Calculated properties

BiAuAs (P3m1); rMS-RPBEl; unit cell volume (3 atoms): 70.53 Å³
Al2PSb (R3m); DFT-LDA; volume of the unit cell (hexagonal axes): 575.5 Å³; number of formula units Z: 6; volume per atom: 23.98 Å³